Crystal & Symmetry & Functional & Result \\
\hline
Ca₂O₆PtV & C2/m & DFT-PBE & unit cell volume (20 atoms) 227.1 Å³ \\
GaInN₂ & C2/m & DFT-PBE & unit cell volume 283.0 Å³; number of atoms in the cell 24 \\